[r²SCAN with spin–orbit coupling] Ba(ClO4)2·3H2O (space group P63/m, no. 176): valence spin splitting = 0.00 meV, valence spin splitting coefficient α = 0.00 eV Å, conduction spin splitting = 0.00 meV, conduction spin splitting coefficient α = 0.00 eV Å